## cubic Sc$_{2}$GeSe$_{4}$ (Fd$\bar{3}$m), Mn$_\text{Ge}$
r²SCAN+rVV10 with HSE06 band edges results
remark: Its formation energy is below zero at every Fermi level, so either the crystal takes up this defect in bulk, or a competing phase that would limit it isn't listed
number of unpaired electrons in the 0 charge state: 5

## hexagonal AlCdCe$_{3}$S$_{7}$ (P6$_{3}$)
r2SCAN results
main component V$_{zz}$ of the EFG tensor at Cd: 1.33 ×10²¹ V/m²
EFG asymmetry parameter η at the Cd site: 0.00
main component V$_{zz}$ of the EFG tensor at Al: -0.33 ×10²¹ V/m²
EFG asymmetry parameter η at the Al site: 0.00
modulus of the aluminum nuclear quadrupole coupling e²Qq/h: 1.16 MHz
maximum aluminum nuclear quadrupole resonance (NQR) frequency: 0.349 MHz

## Ba2SmReO6 (Fm-3m), (111) surface, ending in half a plane of Sm over Ba
r2SCAN results
vertical relaxation of surface samarium (negative towards the centre of the slab): -0.15 Å

## cubic Al$_{2}$IrRh (Fm$\bar{3}$m)
BEEF-vdW results
lowest ω$_{opt}$(Γ) (< 0 if imaginary): 174.0 cm-1

## zincblende ZnTe, at 300 K
r²SCAN+rVV10 results
lattice thermal conductivity: 21 W/(m K)
isotopically pure lattice thermal conductivity: 22 W/(m K)
lattice thermal conductivity at a crystallite size of 100 nm: 6.9 W/(m K)
lattice component of thermal diffusivity: 14 mm²/s
constant-volume volumetric heat capacity ρc_v: 1.42 MJ/(m³ K)
heat-capacity-weighted phonon–phonon linewidth in per cent of frequency: 1.1
experimental value: thermal conductivity = 0.18 W/(cm K) (300 K, lattice part)

## Ge/Si$_{1-x}$Ge$_{x}$ (x = 0.46875) (substrate: Ge(001))
HSE06 + spin-orbit coupling results
barrier height for electrons going from Ge to Si$_{0.53125}$Ge$_{0.46875}$: -0.373 eV
barrier height for holes going from Ge to Si$_{0.53125}$Ge$_{0.46875}$: 0.304 eV
computed band gap of Ge: 0.716 eV
computed band gap of Si$_{0.53125}$Ge$_{0.46875}$: 0.646 eV

## monoclinic CuC$_{4}$ONH$_{7}$Cl (C2/m)
r²SCAN+rVV10 results
hydrostatic pressure coefficient of the energy gap: -42.2 meV/GPa
computed ∂E$_{g}$/∂(ln V): 0.59 eV
computed rate of change of the minimum vertical gap with the natural logarithm of volume: 0.40 eV
bulk modulus: 14.0 GPa

## monoclinic CdCu$_{2}$GeSe$_{2}$S$_{2}$ (C2), Sm$_\text{Cd}$, in the growth that favours it most
r²SCAN with HSE06 band edges results
formation energy in the +1 charge state with the Fermi level at the valence band maximum: 0.83 eV
formation energy in the 0 charge state with the Fermi level at the valence band maximum: 2.02 eV
formation energy in the -1 charge state with the Fermi level at the valence band maximum: 3.76 eV

## monoclinic V$_{6}$KO$_{11}$ (P2$_{1}$)
r²SCAN+U results
shear elastic modulus: 72.6 GPa
elastic modulus (E): 192 GPa
ν: 0.32
mass density: 4.52 g/cm³
bulk modulus: 177 GPa
A$_{U}$: 1.1

## BaCu2S2 (I4/mmm), holes
r²SCAN + spin-orbit coupling results
remark: The undoped crystal's own electrons and holes change the coefficient by 10 μV/K or more up to 10¹⁸ per cm³ at 600 K and up to 10¹⁹ at 900 K, and the second set's often at heavier doping and lower temperature too. Those values, of which some even have their sign reversed, hang on the gap, and on giving electrons and holes the same relaxation time. r2SCAN usually makes a gap too narrow. HSE06 gives these bands a gap of 1.45 eV
Seebeck coefficient at 600 K and a carrier concentration of 1e+18 cm⁻³: 666 μV K⁻¹
Seebeck coefficient at 600 K and a carrier concentration of 1e+19 cm⁻³: 583 μV K⁻¹
Seebeck coefficient at 600 K and a carrier concentration of 1e+20 cm⁻³: 387 μV K⁻¹
Seebeck coefficient at 600 K and a carrier concentration of 1e+21 cm⁻³: 198 μV K⁻¹

## orthorhombic Ga$_{3}$ZrY (Cmcm)
r2SCAN results
volume: 20 A^3/atom

## trigonal U$_{2}$ThCs$_{3}$O$_{9}$ (P3m1)
r²SCAN+U results
density of states effective mass for electrons: 24 m_0
effective density of states in the conduction band at 300 K: 3e+21 cm⁻³
gap to the next-higher conduction band in the same spin channel: 0.43 eV
opposite-spin CB edge relative to the overall CB minimum: 0.03 eV
valence-band density-of-states effective mass: 20 m_0
effective density of states in the valence band at 300 K: 2.2e+21 cm⁻³

## monoclinic AuK$_{2}$PO$_{4}$ (P2$_{1}$/m)
r2SCAN results
rms vibrational amplitude of P in the a direction at 298 K: 0.123 Å
rms displacement of P along the b axis at 298 K: 0.105 Å
rms displacement of P along c at 298 K: 0.096 Å
rms vibrational amplitude of O in the a direction at 298 K: 0.156 Å
rms displacement of O along the b axis at 298 K: 0.141 Å
rms displacement of O along c at 298 K: 0.123 Å

## orthorhombic YSeS (Immm)
HSE06 results
computed E$_{g}$^dir: 1.64 eV

## AgMg (110)/Sc-terminated ScB$_{2}$ (11$\bar{2}$1) (aluminium diboride structure) interface
r²SCAN+rVV10 results
work of separation: 1.59 J m⁻²
adhesion work (no more than twice the surface energy of the metal): 1.59 J m⁻²
contact angle θ: 63 °
interlayer distance at the interface: 1.97 Å

## tetragonal PdCdLiF$_{6}$ (P4$_{2}$nm)
r²SCAN shifted to the HSE06 gap results
computed blueshift of the absorption onset from the bandgap: 0.30 eV
optical absorption edge at 10 μm⁻¹ (direct transitions only): 4.59 eV
α$_{dir}$(589 nm): 0.00 per μm
ideal solar conversion efficiency of a 0.5 micron thick PV cell without phonon-assisted absorption: 5.1 %

## tetragonal IrRh$_{3}$La$_{2}$Ge$_{4}$ (P$\bar{4}$m2)
r2SCAN results
average partial charge on lanthanum by Bader partitioning: 1.61 e
average partial charge on rhodium by Bader partitioning: -0.84 e
average partial charge on iridium by Bader partitioning: -0.96 e
average partial charge on germanium by Bader partitioning: 0.06 e

## BiIn2GaS6 (P21/m)
r²SCAN+rVV10 results
Bi 6s electron count per atom (filled states): 1.9
bismuth 6s band centre (filled states only, valence band top at zero): -9.70 eV
Bi 6p electron count per atom (filled states): 2.2
In 5s electron count per atom (filled states): 0.9
indium 5s band centre (filled states only, valence band top at zero): -5.81 eV
In 5p electron count per atom (filled states): 1.6

## rhombohedral CsClF$_{6}$ (R$\bar{3}$)
G0W0+BSE results
E$_{b}$^exc of the direct-exciton ground state: 3.001 eV
photon energy of the first optically allowed exciton resonance: 5.006 eV
index of refraction n at a wavelength of 589 nm accounting for electron-hole attraction: 1.587

## monoclinic VLuF$_{6}$ (C2/m)
r²SCAN+U results
main component V$_{zz}$ of the EFG tensor at Lu: 0.69 ×10²¹ V/m²
EFG asymmetry parameter η at the Lu site: 0.09
modulus of the lutetium nuclear quadrupole coupling e²Qq/h: 58.1 MHz
maximum lutetium nuclear quadrupole resonance (NQR) frequency: 12.4 MHz
main component V$_{zz}$ of the EFG tensor at V: 8.49 ×10²¹ V/m²
EFG asymmetry parameter η at the V site: 0.06

## TbCo2Si2(101) surface (I4/mmm), terminated by Si over Co
r2SCAN results
vertical relaxation of surface silicon (negative towards the centre of the slab): 0.07 Å

## monoclinic Bi$_{6}$GaCa$_{5}$ (C2/m)
r²SCAN+rVV10 results
heat of formation: -0.7 eV atom⁻¹

## monoclinic IrTl$_{2}$KBr$_{8}$ (P2/m)
r²SCAN+rVV10 results
main component V$_{zz}$ of the EFG tensor at K: 1.30 ×10²¹ V/m²
EFG asymmetry parameter η at the K site: 0.55
modulus of the potassium nuclear quadrupole coupling e²Qq/h: 1.89 MHz
maximum potassium nuclear quadrupole resonance (NQR) frequency: 0.993 MHz
main component V$_{zz}$ of the EFG tensor at Tl: 7.04 ×10²¹ V/m²
EFG asymmetry parameter η at the Tl site: 0.76

## β-NbBiO$_{4}$, Vac$_\text{Nb}$, site 2i at 0.26 0.67 0.18
r²SCAN with HSE06 band edges results
remark: further charges may be stable
(-/5-) charge transition level above the VBM: 1.37 eV
(-/5-) charge transition level below the CBM: 2.47 eV